Calculated properties

When Ca3Ni4Ge2 [C2/m] is calculated with r²SCAN, the states at the Fermi level per eV per atom of its element (Ca 3d) is 0.22, the states at the Fermi level per eV per atom of its element (Ni 3d) is 0.57, the states at the Fermi level per eV per atom of its element (Ge 4s) is 0.025 and the states at the Fermi level per eV per atom of its element (Ge 4p) is 0.45.
When YCl2 [R3m, rhombohedral] is calculated with r2SCAN+rVV10 shifted to the HSE06 gap, the refractive index at 589 nm (across c) is 2.99 and the refractive index at 589 nm (along c) is 2.01.
We ran r2SCAN+rVV10 on CH3Cl3Te [P21/c] and found that its energy above hull is 8 meV/atom, its cohesive energy is 3.14 eV/atom, its density is 2.81 g/cm³ and its formation energy with spin-orbit coupling is -0.486 eV/atom.
When Y2MgIr2 [Immm, orthorhombic] is calculated with r²SCAN, the reflectance (450 nm) is 44 %, the reflectance (550 nm) is 46 %, the reflectance (633 nm) is 51 % and the reflectance (650 nm) is 52 %.
When Ca2GaRhO5 [Cmc21] (at 300 K) is calculated with r²SCAN, the lattice thermal conductivity within one 100 nm grain (a) is 10 W/(m K), the lattice thermal conductivity within one 100 nm grain (b) is 2.8 W/(m K) and the lattice thermal conductivity within one 100 nm grain (c) is 2.7 W/(m K).
We ran r2SCAN shifted to the HSE06 gap on Er2(SO4)3 [Pbcn, orthorhombic] (remark: 4f levels left out) and found that its onset of direct absorption at 1 per μm is 8.13 eV, its computed onset above band gap is 0.31 eV, its onset of direct absorption at 10 per μm is 8.26 eV, its direct absorption at 589 nm is 0.00 per μm and its efficiency of an ideal solar cell 0.5 μm thick by direct absorption is 0.0 %.
We ran r2SCAN+rVV10 on Pm-3m LaMg(110) on P63mc InN(11-20) (remark: this method failed a lab check: work of separation) and found that its work of separation is 2.42 J/m².
We ran r²SCAN on Cu3Ag3Zn2 [Amm2, orthorhombic] and found that its mean interband ε2 from 800 to 2500 nm is 23.
We ran r²SCAN on a LaNiRuB2(103) slab [I-4m2, tetragonal] (terminated by Ni over LaB2 and, on the other side, terminated by Ru over LaB2) and found that its mean surface energy is 1.71 J/m² and its mean tensile surface stress averaged over directions is 0.6 N/m.
When a KCdZn2(BO3)2F(0001) slab [P-31c, trigonal] (terminated by KF over Zn, from the bulk band edges) is calculated with HSE06, the surface electron affinity is 1.26 eV.
We ran r²SCAN on SrPt2O6 [P-31m, trigonal] and found that its shear modulus is 39.1 GPa, its Young's modulus is 104 GPa, its Poisson ratio is 0.33, its density is 7.49 g/cm³, its hydrostatic bulk modulus is 90.8 GPa and its universal anisotropy index is 0.85.
We ran r2SCAN+rVV10 on Y2TeS2 [Immm] (at 300 K) and found that its frequency below which heat is carried (50%) is 64 cm-1 and its frequency below which heat is carried (90%) is 166 cm-1.
When Tl2UCl5F [Cm, monoclinic] is calculated with r2SCAN+rVV10, the hole mass (along b) is 15 m_e and the hole mass (at 19° from the normal to the bc plane) is 39 m_e.
When KNb3O8 [Cmcm, orthorhombic] is calculated with r²SCAN, the energy above hull is 4 meV/atom, the cohesive energy is 6.42 eV/atom and the density is 4.08 g/cm³.
We ran r2SCAN+rVV10 on ordered CsCd0.5Zn0.5Cl3 [Fm-3m, cubic] and found that its energy above hull is 21 meV/atom, its cohesive energy is 3.09 eV/atom and its density is 4.13 g/cm³.
We ran vdW-DF2 on MoCo4Ni3 [I4/mmm] (at 6 GPa) and found that its magnetic moment is 0.51 μB/atom.
When Zr5Sn3B [P63/mcm, hexagonal] is calculated with r²SCAN, the states at the Fermi level per eV per atom of its element (Zr 4d) is 0.81, the states at the Fermi level per eV per atom of its element (Sn 5s) is 0.004, the states at the Fermi level per eV per atom of its element (Sn 5p) is 0.11 and the states at the Fermi level per eV per atom of its element (B 2p) is 0.20.
We ran r²SCAN on ordered Ta0.5Nb0.5Pd [P4mm, tetragonal] (keeping the TaVPd2 lattice) and found that its lowest optical phonon at the zone centre (negative if imaginary) is 147.8 cm⁻¹.
We ran r2SCAN+U on CaMn2Si4O12 [P1, triclinic] and found that its bulk modulus is 110 GPa.
When ZrP [Fm-3m] is calculated with r²SCAN, the density of states within about 0.4 eV of the Fermi level is 0.454 states/eV per atom and the highest zone-centre vibration of the computed cell is 342.1 cm⁻¹.
When Li2CaGeO4 [I-42m] is calculated with HSE06, the formation energy is -2.32 eV/atom.
When Ca3Ga2Sn2SiO12 [I41/acd, tetragonal] is calculated with r²SCAN, the computed least direct gap is 3.82 eV and the computed band gap with spin-orbit coupling is 3.82 eV.
We ran r2SCAN+rVV10 on K3AgNp2S6 [C2/m, monoclinic] and found that its formation energy is -1.57 eV/atom.
We ran r²SCAN on Y3Zn2Ga7 [Cmmm, orthorhombic] and found that its elastic constant (C11) is 162 GPa, its elastic constant (C12) is 52.0 GPa, its elastic constant (C13) is 36.9 GPa, its elastic constant (C22) is 141 GPa, its elastic constant (C23) is 53.3 GPa and its elastic constant (C33) is 137 GPa.
We ran SevenNet-l3i5+D3(BJ) (machine-learned potential) on a two-dimensional crystal of Sr2TeBr2 [R-3m, rhombohedral] (number of layers: 2) and found that its cleavage energy is 0.19 J/m2.
When free carriers (electrons) in Nb2PdS6 [C2/m, monoclinic] is calculated with HSE06 + SOC, the highest power factor over relaxation time (with a coefficient of at least 100 microvolt per K, 900 K) is 33 ×10¹⁰ W/(m K² s).
We ran r2SCAN+U on a neutral O vacancy in Ni2GaO2(BO3) [Pbam] (O-rich) and found that its formation energy is 4.83 eV.
We ran r2SCAN+U on Li2Mn3CrO8 [C2/m, monoclinic] and found that its field gradient Vzz (Li) is -0.031 ×10²¹ V/m², its field gradient's asymmetry (Li) is 0.10, its quadrupole coupling size (Li) is 0.030 MHz, its highest NQR line (Li) is 0.015 MHz, its field gradient Vzz (Cr) is -1.73 ×10²¹ V/m² and its field gradient's asymmetry (Cr) is 0.93.
When a Li substitutional on Mg in ilmenite-type MgGeO3 [R-3, rhombohedral] is calculated with r2SCAN with HSE06 band edges (remark: further charges may be stable), the transition level above valence band (0/-1) is 1.50 eV and the transition level below conduction band (0/-1) is 4.43 eV.
When Y2NBi [P4/nmm, tetragonal] (under biaxial strain of -2% in the (110) plane) is calculated with AM05, the computed band gap is 0.00 eV.
When In2Ga4AlN7 [Imm2, orthorhombic] is calculated with PBEsol (remark: doubtful), the mean electronic relative permittivity is 6.805 and the long-wavelength refractive index (mean over directions) is 2.609.
When hexagonal SrAl2O4 [P63, hexagonal] is calculated with r²SCAN, the percent change of axes for 1 percent of volume (a) is 0.27 and the percent change of axes for 1 percent of volume (c) is 0.46.